PBEsol gives Ca4Bi2O (calcium bismuth oxide) (#139) (sheared by +6.75% between the [001] and [110] axes) a lowest optical phonon frequency at Γ (imaginary shown as negative) of 59.26 cm-1.
r2SCAN gives L21 GaNi2Ti a lowest optical phonon frequency at Γ (imaginary shown as negative) of 119.1 cm-1.
r2SCAN predicts that IrPt4 intermetallic (#87) (+2% [110] uniaxial strain, lateral dimensions fixed) has a lowest optical phonon frequency at Γ (imaginary shown as negative) of 85.42 cm-1.
r2SCAN gives Na2PbCdCl6 (sodium lead cadmium chloride) (#146) (+1.5% [1-100] uniaxial strain, lateral dimensions fixed) a lowest optical phonon frequency at Γ (imaginary shown as negative) of 61.08 cm-1, a mean electronic dielectric constant ε_∞ of 3.184 and a directionally averaged long-wavelength refractive index of 1.784.